Li23 Mg6 N16 V3 in I-43m, double counting: fixed, bands: pbesol, kelvin: 600 by PBEsol+DMFT at 600 K with a fixed double counting -> share of the density of states projected onto magnetic ions at the poorer gap edge in dynamical mean-field theory (0 if there is no gap or a wide band sets it) 0.00 %
Co2 In5 Zr4 in P2/m by r2SCAN+DMFT at 600 K with a fixed double counting -> share of the density of states projected onto magnetic ions at the poorer gap edge in dynamical mean-field theory (0 if there is no gap or a wide band sets it) 0.00 %
Be1 Co7 Si3 in R3m, double counting: fixed, bands: pbesol, kelvin: 600 by PBEsol+DMFT at 600 K with a fixed double counting -> share of the density of states projected onto magnetic ions at the poorer gap edge in dynamical mean-field theory (0 if there is no gap or a wide band sets it) 0.00 %
Fe1 Nb1 Si1 in Pnma, double counting: fixed, bands: pbesol, kelvin: 600 by PBEsol+DMFT at 600 K with a fixed double counting -> share of the density of states projected onto magnetic ions at the poorer gap edge in dynamical mean-field theory (0 if there is no gap or a wide band sets it) 0.00 %